Calculated properties

| Compound | Space group | Theory | Result |
|---|---|---|---|
| Nb (niobium metal) | - | GFN1-xTB (tight binding) | cell volume 38.21 Å³; number of atoms in the cell 2; volume per atom 19.10 Å³ |
| HfZrO2 | P321 | OFR2 | cell volume 149.2 Å³; number of atoms in the cell 12 |
| Y2Sc3N5 | C2/m | PET-MAD-S 1.6 (machine-learned potential) | cell volume 254.2 Å³; number of formula units Z 2 |
| LiPbNpCl6 | No. 163 | r²SCAN+U | cell volume 508.5 Å³; number of atoms in the cell 18; volume per atom 28.25 Å³ |
| Ti2Sn3S4Se6 | No. 156 | r²SCAN+D3(BJ) | cell volume 350.7 Å³; number of atoms in the cell 15 |
| ZnPtF6 | No. 148 | DFT (r2SCAN) | cell volume (hexagonal axes) 295.0 Å³; number of formula units Z 3 |
| ScTe (scandium monotelluride) | No. 129 | DFT (r2SCAN) | cell volume 102.7 Å³; number of atoms in the cell 4; volume per atom 25.66 Å³ |
| Ag3In2 | P-3m1 | hybrid DFT (HSE06) | cell volume (Z = 1) 107.1 Å³; volume per atom 21.43 Å³ |